First-principles data

At the r2SCAN meta-GGA level, CaPd₅Si₂ (Immm) shows an E_above_hull of 28 meV atom⁻¹, a cohesion energy of 4.73 eV/atom, a density of states at the Fermi level of 0.37 per eV per atom, a Sommerfeld constant without mass enhancement of 6.96 mJ/(mol K²) and a calculated density of 7.86 g cm⁻³.
At the r2SCAN meta-GGA level, Y₅SiS₄ (I4/m) shows an E_above_hull of 0.0 meV atom⁻¹, a cohesion energy of 5.76 eV/atom, a density of states at the Fermi level of 0.34 per eV per atom, a Sommerfeld constant without mass enhancement of 8.0 mJ/(mol K²) and a calculated density of 4.53 g cm⁻³.
At the r2SCAN meta-GGA level, ScZrAg2 (P4mm) shows an E_above_hull of 77 meV atom⁻¹, a cohesion energy of 4.01 eV/atom, a density of states at the Fermi level of 0.82 per eV per atom, a Sommerfeld constant without mass enhancement of 7.76 mJ/(mol K²) and a calculated density of 7.31 g cm⁻³.
At the r2SCAN meta-GGA level, Nb₃Mo₁₃ (Pm3̄m) shows an E_above_hull of 0.0 meV atom⁻¹, a cohesion energy of 5.85 eV/atom, a density of states at the Fermi level of 0.52 per eV per atom, a Sommerfeld constant without mass enhancement of 19.5 mJ/(mol K²) and a calculated density of 9.90 g cm⁻³.
According to r2SCAN, quasi-harmonic to first order, at constant pressure, with the electrons' part, if any, monoclinic HfMo₂O₈ (C2/c) has a CP (r²SCAN, T = 300 K) of 200 J/(mol K).
At the r2SCAN+rVV10 level, InSb₂Se (Pm) shows an E_above_hull of 91 meV atom⁻¹, a cohesion energy of 2.97 eV/atom, a density of states at the Fermi level of 0.30 per eV per atom, a Sommerfeld constant without mass enhancement of 2.80 mJ/(mol K²), a calculated density of 6.37 g cm⁻³ and a formation energy per atom including spin-orbit coupling of -0.235 eV/atom.
According to r2SCAN+rVV10, Ba₃In₄Bi₄ (Immm) has an E_above_hull of 37 meV atom⁻¹, a cohesion energy of 3.15 eV/atom, a density of states at the Fermi level of 0.25 per eV per atom, a Sommerfeld constant without mass enhancement of 6.4 mJ/(mol K²), a calculated density of 7.35 g cm⁻³ and a formation energy per atom including spin-orbit coupling of -0.641 eV/atom.
At the r2SCAN meta-GGA level, La₂FeC₂ (Pnma) shows an E_above_hull of 123 meV atom⁻¹, a cohesion energy of 5.66 eV/atom, a density of states at the Fermi level of 0.50 per eV per atom, a Sommerfeld constant without mass enhancement of 5.90 mJ/(mol K²) and a calculated density of 6.63 g cm⁻³.
At the r2SCAN+rVV10 level, Cd(CH₄N₂S)₂(SCN)₂·2H₂O (P1̄) shows a CV at 50 K of 102 J/(mol K), a CV at 100 K of 197 J/(mol K), a CV at 200 K of 304 J/(mol K), a CV at 298 K of 380 J/(mol K), a CV at 600 K of 505 J/(mol K) and a CV at 1000 K of 583 J/(mol K).
According to r2SCAN meta-GGA, WNi₈ (I4/mmm) has an E_above_hull of 19 meV atom⁻¹, a cohesion energy of 5.04 eV/atom, a density of states at the Fermi level of 1.01 per eV per atom, a Sommerfeld constant without mass enhancement of 21.51 mJ/(mol K²), a calculated density of 11.01 g cm⁻³ and a formation energy per atom including spin-orbit coupling of -0.013 eV/atom.
According to r2SCAN meta-GGA, wurtzite-derived CdGeN₂ has a S_vib at 50 K of 6.4 J/(mol K), a S_vib at 100 K of 22.8 J/(mol K), a S_vib at 200 K of 54.0 J/(mol K), a S_vib at 298 K of 80.4 J/(mol K), a S_vib at 600 K of 138.8 J/(mol K) and a S_vib at 1000 K of 186.8 J/(mol K).
According to r2SCAN meta-GGA, Ce₃Cu₄Ge₄ (Immm) has an E_above_hull of 24 meV atom⁻¹, a cohesion energy of 4.52 eV/atom, a density of states at the Fermi level of 0.65 per eV per atom, a Sommerfeld constant without mass enhancement of 16.8 mJ/(mol K²) and a calculated density of 7.72 g cm⁻³.
At the r2SCAN+rVV10 level, amorphous Al65Si35 oxide (remark: a learned potential made the glass) shows a phonon entropy at 300 K of 1.61 k_B per atom and a zero-point energy of 96.3 meV atom⁻¹.
At the r2SCAN meta-GGA level, CoPd₃ (Pmm2) shows an E_above_hull of 61 meV atom⁻¹, a cohesion energy of 4.22 eV/atom, a density of states at the Fermi level of 0.94 per eV per atom, a Sommerfeld constant without mass enhancement of 8.88 mJ/(mol K²) and a calculated density of 10.99 g cm⁻³.
At the r2SCAN, harmonic, at constant volume level, CsPaO₃ (Pm3̄m) shows an isochoric heat capacity at 298 K from r2SCAN harmonic lattice dynamics of 110.0 J/(mol K).
According to PBEsol+DMFT, MnCoNbSi2 (I-4m2) (on the lattice of MnCoZrSi2) has a Sommerfeld parameter γ of 60.75 mJ/(mol K²).
According to r2SCAN, harmonic, at constant volume, Ta₃Re₂B₂ (Cmmm) has an isochoric heat capacity at 298 K from r2SCAN harmonic lattice dynamics of 144.2 J/(mol K).
At the DFT (PBEsol) level, In₂Al₃P₅ (I4̄m2) shows a lowest zone-center optical phonon frequency (negative if imaginary) of 58.06 cm-1, a one-third of the trace of the high-frequency dielectric tensor of 9.295, an isotropically averaged linear thermal expansion coefficient (TEC) at 300 K of 2.833 ppm/°C, an average Grüneisen parameter at 300 K of 0.416, a CP(T = 300 K) of 215.0 J/(mol K) and an entropy at 298.15 K of 263.9 J/(mol K).
At the r2SCAN meta-GGA level, Sc2Zn5In (Cmcm) shows an E_above_hull of 58 meV atom⁻¹, a cohesion energy of 2.54 eV/atom, a density of states at the Fermi level of 0.49 per eV per atom, a Sommerfeld constant without mass enhancement of 9.20 mJ/(mol K²) and a calculated density of 6.20 g cm⁻³.
According to r2SCAN meta-GGA, Co2NiZn8 (Immm) has an E_above_hull of 101 meV atom⁻¹, a cohesion energy of 2.38 eV/atom, a density of states at the Fermi level of 0.26 per eV per atom, a Sommerfeld constant without mass enhancement of 6.7 mJ/(mol K²) and a calculated density of 8.05 g cm⁻³.
At the DFT (PBEsol) level, Mg3Ga (Pm-3m) shows a lowest zone-center optical phonon frequency (negative if imaginary) of 135.3 cm-1, an isotropically averaged linear thermal expansion coefficient (TEC) at 300 K of 26.05 ppm/°C, an average Grüneisen parameter at 300 K of 1.774, a CP(T = 300 K) of 99.20 J/(mol K) and an entropy at 298.15 K of 137.48 J/(mol K).
According to r2SCAN meta-GGA, Ca₂Cu₄GeSi (P3̄m1) has an E_above_hull of 54 meV atom⁻¹, a cohesion energy of 3.86 eV/atom, a density of states at the Fermi level of 0.30 per eV per atom, a Sommerfeld constant without mass enhancement of 5.68 mJ/(mol K²) and a calculated density of 5.00 g cm⁻³.
According to PBEsol+DMFT, RuBi₂O₆ (C2/m) (+1.6% biaxial strain in the (100) plane) has a Sommerfeld parameter γ of 6.795 mJ/(mol K²).
At the r2SCAN meta-GGA level, SrPd2P2 (I4/mmm) shows a S_vib at 50 K of 23.0 J/(mol K), a S_vib at 100 K of 66.5 J/(mol K), a S_vib at 200 K of 133.5 J/(mol K), a S_vib at 298 K of 178.5 J/(mol K), a S_vib at 600 K of 263.0 J/(mol K) and a S_vib at 1000 K of 326.0 J/(mol K).